| Formula | Space group | Functional | Result |
|---|---|---|---|
| MgCu2SnSSe3 | Cm | PBEsol | unit cell volume 363.3 Å³; number of atoms in the cell 16 |
| W$_2$Zr | Fd-3m | LDA | unit cell volume 426.5 Å³; number of atoms in the cell 24 |
| AuAlS2 | C2/c | r²SCAN | unit cell volume (16 atoms) 303.3 Å³; volume per atom 18.95 Å³ |
| HfN$_4$Ti$_2$Zr | P4mm | PBEsol | unit cell volume (8 atoms) 84.64 Å³; volume per atom 10.58 Å³ |
| As$_8$Cd$_3$HgMg$_4$Zn$_4$ | C2/c | r²SCAN | unit cell volume 3710 Å³; number of formula units Z 8 |
| cubic MoNa$_2$O$_4$ | - | r²SCAN | unit cell volume (56 atoms) 745.4 Å³ |
| AlRu$_2$Si | P4/mmm | PBEsol | unit cell volume 50.62 Å³; number of formula units Z 1 |
| Al$_4$CoMn$_4$Ni$_3$Si$_4$ | P-43m | PET-OMat-S (machine-learned potential) | unit cell volume 180.5 Å³; number of atoms in the cell 16 |
| P$_2$Sr$_3$ | Pnma | r²SCAN | unit cell volume (20 atoms) 603.4 Å³; volume per atom 30.17 Å³ |
| GeO$_8$SiSn$_2$ | Pmmm | PBE | unit cell volume 130.0 Å³; number of formula units Z 1 |
| Co$_6$MoTa | P-6m2 | PBEsol | unit cell volume (Z = 1) 90.38 Å³; volume per atom 11.30 Å³ |
| kesterite-type Cu$_2$MgS$_4$Sn | - | r²SCAN | unit cell volume (16 atoms) 329.6 Å³ |
| Cu$_2$GaGeLa | I4mm | r2SCAN+SOC | unit cell volume 182.1 Å³; number of formula units Z 2; volume per atom 18.21 Å³ |
| beta-CCuNS | R3m | r²SCAN | unit cell volume (hexagonal axes, Z = 3) 203.3 Å³; volume per atom 16.94 Å³ |
| BaPdRuSi$_2$ | I-4m2 | rMS-RPBEl | unit cell volume 209.9 Å³; number of formula units Z 2; volume per atom 20.99 Å³ |
| NbO$_5$W | I4mm | SevenNet-l3i5 (machine-learned potential) | unit cell volume (Z = 2) 269.6 Å³ |
| Mo$_5$TaTiW | P4$_2$/mmc | MACE-MPA-0 (machine-learned potential) | unit cell volume 257.9 Å³; number of atoms in the cell 16 |
| anatase TiO2 | I41/amd | PBEsol | unit cell volume (Z = 4) 136.2 Å³; volume per atom 11.35 Å³ |
| theta-Al$_2$O$_3$ | - | SevenNet-0 (machine-learned potential) | unit cell volume 192.9 Å³; number of atoms in the cell 20 |
| In$_2$O$_4$Pb | Fd-3m | r²SCAN | unit cell volume (56 atoms) 858.5 Å³ |
| HfLaRh$_2$ | P4/mmm | PET-MAD-S 1.6 (machine-learned potential) | unit cell volume 78.39 Å³; number of formula units Z 1 |
| Co$_3$GeSi$_2$Zr$_3$ | P-62m | SevenNet-0 (machine-learned potential) | unit cell volume 136.7 Å³; number of formula units Z 1 |
| CGeSi$_2$ | Cm | r²SCAN | unit cell volume (24 atoms) 363.3 Å³ |
| GeH | P4$_2$/mmc | LDA | unit cell volume (Z = 2) 45.59 Å³; volume per atom 11.40 Å³ |